Computed values

crystal; symmetry; system; functional; WF [eV]
Hf2TiOs2Au2 (001); I4/mmm; -; DFT (r2SCAN); 4.5
Rh2InP; Pmmn; (101) surface; DFT (r2SCAN); 4.6